Q: What does r2SCAN give for PdNi3Fe4 in No. 51?
A: The zz component of the Pd electric-field-gradient tensor in its principal axis system is 2.59 ×10²¹ V/m², the (V_xx − V_yy)/V_zz at the Pd site is 0.13, the Pd quadrupolar coupling constant C_Q (absolute value) is 41.4 MHz and the highest zero-field quadrupole resonance frequency of the Pd nuclei is 12.4 MHz.

Task: estimate the r²SCAN+rVV10 with HSE06 band edges result for Fd-3m Si(111) on P63/mmc BN(0001).
Answer: band offset VBM(Si) − VBM(BN) 1.55 eV and band offset CBM(Si) − CBM(BN) -2.85 eV

When NaF (Fm-3m) is measured, the shear modulus is 31 GPa (polycrystal, 298 K), the Young's modulus is 76 GPa, the Poisson's ratio is 0.24 (cubic, 293 K, polycrystal average from single-crystal data), the C11 is 97 GPa (NaCl type, single crystal, 300 K) and the C12 is 24.2 GPa (single crystal).
Task: estimate the AM05 result for rock-salt NaF in Fm-3m.
Answer: aggregate shear modulus 29.9 GPa, effective isotropic Young modulus Y 72.9 GPa, polycrystalline Poisson's ratio ν 0.220, elastic stiffness constant C11 88.8 GPa, elastic stiffness constant C12 20.7 GPa and elastic stiffness constant C13 20.7 GPa

Q: What does r2SCAN give for In3Zn3Ti2 in No. 47?
A: The perceptual lightness L* is 76, the CIELAB a* is 1, the yellowness (b*) is 9 and the C* is 9.

Q: What does r²SCAN+rVV10 give for Ca2InBi5 in I4/mmm (remark: metallic, and in good metals electrons carry most of the heat)?
A: The B/G ratio is 4.77, the longitudinal sound velocity is 2.66 km s⁻¹, the shear wave velocity is 1.08 km s⁻¹, the Debye velocity is 1.22 km s⁻¹, the Debye characteristic temperature is 117 K and the lower limit of lattice thermal conductivity is 0.28 W/(m K).

Q: What does r²SCAN+U give for CaLaFeSbO6 in P1?
A: The B/G ratio is 2.53, the longitudinal sound velocity is 6.14 km s⁻¹, the shear wave velocity is 3.12 km s⁻¹, the Debye velocity is 3.50 km s⁻¹, the Debye characteristic temperature is 447 K and the lower limit of lattice thermal conductivity is 1.3 W/(m K).

Q: What does r²SCAN+rVV10 with HSE06 band edges give for the trigonal La2O2S (01-11)/tetragonal Nd2O2Te (102) heterointerface (remark: 4f levels left out)?
A: The band offset VBM(La2O2S) − VBM(Nd2O2Te) is -2.16 eV and the band offset CBM(La2O2S) − CBM(Nd2O2Te) is -0.25 eV.

Task: estimate the r²SCAN shifted to the HSE06 gap result for Zn2SiO4 in I-42m.
Answer: energy at which direct absorption first reaches 1 per micrometre 5.24 eV, calculated absorption onset energy minus bandgap 0.62 eV, energy at which direct absorption first reaches 10 per micrometre 5.93 eV, absorption coefficient at 589 nm from direct transitions 0.00 per μm and theoretical maximum power conversion efficiency of a 0.5 μm thick solar cell from direct absorption 0.0 %

Task: estimate the Boltzmann equation in PET-MAD, on a structure that the potential relaxed and DFT didn't result for Ge2Te3 in P-31m (temperature: 300).
Answer: average phonon linewidth-to-frequency ratio at 300 K from the Boltzmann transport equation with a machine-learned interatomic potential 2.30 %, off-diagonal share of the lattice thermal conductivity at 300 K in an MLIP-based BTE calculation 4.00 %, 4-phonon scattering normalised by total scattering for heat-transporting modes at 300 K (phonon Boltzmann equation, MLFF) 5.0 % and Λ at κ_cum/κ_L = 0.5 (MLP-based phonon BTE, 300 K) 43.3 nm

Task: estimate the r²SCAN+U result for UPb2RbBr8 in No. 10.
Answer: magnetic polarization J 0.074 T

Q: What does r2SCAN give for Y5Ru2Au in I4/mcm?
A: The unscreened plasma energy of the conduction electrons is 2.35 eV, the lowest bare plasma energy over all polarisations is 1.95 eV, the energy of the lowest-lying plasmon is 12.17 eV, the plasmonic quality factor −ε_1/ε_2 at 633 nm is 0.10, the solar energy absorption of an opaque layer is 40 % and the luminous transmittance of a 10 nm thick film is 21 %.

Q: What does DD-RSH-CAM give for an oxygen vacancy in wurtzite BeO (remark: further charges may be stable)?
A: The zero-phonon line for electron capture in charge state +1 is 5.99 eV, the structural relaxation energy after a defect of charge +1 captures an electron is 1.85 eV, the mean energy of the phonons coupled to electron capture by a center of charge +1 is 92 meV, the lower limit of the Huang-Rhys parameter for electron capture at q = +1 is 20.1, the classical barrier for nonradiative electron capture in the +1 charge state is 2.31 eV and the photoluminescence peak energy for radiative recombination of a conduction-band electron with the defect in charge state +1 is 4.14 eV.